crystal	symmetry	theory	bulk modulus [GPa]
YMg3Rh4	No. 123	r²SCAN	123
ThNi5	P6/mmm	r²SCAN	173
Mn6O5F7	P1	r2SCAN+U	89
In2BiTe	No. 123	r²SCAN	47
Ta3V3Rh2	No. 155	r²SCAN	233
Zr2Co6B	Fm-3m	r²SCAN	210
Ti3Co2Ga3	No. 189	r²SCAN	145
Ge3TeSe2	No. 156	r2SCAN+rVV10	40
CaLa2Ni2	No. 65	MACE-MPA-0 (machine-learned potential)	37
Ti2IrPdGa2	P-6m2	r²SCAN	158
LaNiBC	No. 129	r²SCAN	141
FeInWO6	No. 149	r2SCAN+U	178
CaNbVO6	No. 8	PET-OMat-S+D3(BJ) (machine-learned potential)	95
CaZn2(PO4)2	No. 2	r²SCAN	68
Y3Ag4InO8	No. 166	GGA-PBEsol	117
CaHf3N4	No. 221	r²SCAN	242
Sc2Ga2Te	No. 166	r²SCAN	76
Al3NP2	No. 44	r²SCAN	115
Ti3ZnGa3Ge2	No. 189	MACE-MPA-0 (machine-learned potential)	117
Cs2Ti5O11	C2/m	r²SCAN	52
Ca5Ni3	No. 12	r²SCAN	27
Ga4AlN3P2	No. 5	PET-OMat-S (machine-learned potential)	117
PbCd5Se6	No. 12	GGA-PBEsol	67
La4Al5Br2	No. 65	r²SCAN	50
Nb6Mn6BeGe5	No. 189	r2SCAN+rVV10	159
Zr3Te4S2	P3m1	r2SCAN+rVV10	30
LiScS2	No. 166	r²SCAN	59
Ca3Ag2Zn2Sb4	P-3m1	r2SCAN+rVV10	52
Er3WN3	P4/nmm	r²SCAN	198
Ba3Lu4O9	No. 146	r2SCAN+rVV10	124
Zr4NS5	No. 12	r²SCAN	82
MgHg2Te3	Imm2	GGA-PBEsol	40